Simulation summary

Mn2ZnC (space group P63/mmc) by MACE-MPA-0 (machine-learned potential) => volume of the unit cell 87.90 Å³, number of formula units Z 2
Co (space group Fm-3m, No. 225) by r2SCAN => unit cell volume 43.70 Å³, number of atoms in the cell 4
Sc2AlN3 (scandium aluminum nitride) (space group C2/m, No. 12) by r2SCAN => cell volume V 250.0 Å³, number of atoms in the cell 24, volume per atom 10.42 Å³
HgZn4S5 (space group I-4) by optB88-vdW => unit-cell volume 417.1 Å³, number of formula units Z 2
BaNi12B6 (space group R-3m) by PBE => unit cell volume (hexagonal axes, 57 atoms) 607.1 Å³
intermetallic Mn3Cu (space group Pmmn, No. 59) by MACE-MPA-0 (machine-learned potential) => unit cell volume (8 atoms) 95.33 Å³, volume per atom 11.92 Å³
K3NbO8 (potassium niobium oxide) (space group I-42m, No. 121) by PBEsol => unit cell volume 358.3 Å³, number of formula units Z 2, volume per atom 14.93 Å³
FeGa15Si16O48 (space group P31m) by r2SCAN => volume of the unit cell 916.0 Å³, number of formula units Z 1
Zr3TiN4 (space group P4/mmm) by PET-OMAD-S (machine-learned potential) => unit cell volume 89.97 Å³, number of formula units Z 1, volume per atom 11.25 Å³
Ge4S5O3 (space group P1, No. 1) by SevenNet-0 (machine-learned potential) => unit cell volume 257.9 Å³, number of atoms in the cell 12
GdRu2Si2 (gadolinium ruthenium silicide) (space group I4/mmm, No. 139) by PBEsol => unit-cell volume (10 atoms) 164.3 Å³, volume per atom 16.43 Å³
olivine-type MgAl2S4 by r2SCAN => unit cell volume (Z = 4) 537.9 Å³, volume per atom 19.21 Å³